First-principles data

With DFT (r2SCAN), we obtain for ordered Cs<sub>0.5</sub>Rb<sub>1.5</sub>HgPb (space group Pm, no. 6) a formation energy of -0.31 eV/atom.

Calculations on AgAlSe2 (space group P42/m) with DFT (r2SCAN) yield a formation energy of -0.67 eV/atom.

Experiment gives Al2Si2O7 (metakaolinite) a formation enthalpy of -3341 kJ/mol, or -3.1481 eV/atom (298 K). Calculations on Al<sub>2</sub>Si<sub>2</sub>O<sub>7</sub> (space group C2/m, no. 12) with DFT-LDA (remark: doubtful: it includes the strain energy of another functional's geometry) yield a formation energy of -3.25 eV/atom.

Calculations on NiZn<sub>2</sub>Si (space group I-4m2, no. 119) with vdW-DF-cx (remark: doubtful: it includes the strain energy of another functional's geometry) yield a formation energy of -0.06 eV/atom.

Calculations on Sr<sub>2</sub>RhPtSn<sub>4</sub> (space group Amm2, no. 38) with DFT (r2SCAN) yield a formation energy of -0.74 eV/atom.

Experimentally, TlBr (Pm-3m) has a formation enthalpy of -173.2 kJ/mol (298.15 K). With r2SCAN+D3, we obtain for CsCl-type thallium monobromide a formation energy of -0.97 eV/atom.

With r2SCAN+rVV10, we obtain for Ba<sub>4</sub>LaS<sub>5</sub> (space group I4/m, no. 87) a formation energy of -2.42 eV/atom.

Calculations on Pb<sub>2</sub>YSbO<sub>6</sub> (space group Fm-3m, no. 225) with DFT (PBEsol) yield a formation energy of -1.93 eV/atom.

With r2SCAN+rVV10, we obtain for C<sub>12</sub>H<sub>12</sub>N<sub>2</sub>O<sub>5</sub>SZn (space group P-1, no. 2) a formation energy of -0.39 eV/atom.

With LAK, we obtain for Al<sub>4</sub>NAs<sub>2</sub>Sb (space group I-4, no. 82) (remark: doubtful: it includes the strain energy of another functional's geometry) a formation energy of -0.48 eV/atom.

Calculations on barium zinc fluoride (BaZnF<sub>4</sub>) (space group Cmc2<sub>1</sub>, no. 36) with optB88-vdW yield a formation energy of -3.32 eV/atom.

Calculations on Ta<sub>2</sub>TiMo<sub>5</sub> (space group I4/mmm, no. 139) with MS-PBEl yield a formation energy of -0.15 eV/atom.